First-principles data

We ran GGA-PBEsol on a single oxygen impurity atom in VMoC (#33) and found that its E_sol(O_C) is -2.21 eV, its solution energy of O on the C site at saturation is 1.31 eV and its O_C defect relaxation volume ΔV_rel is -0.5 Å3.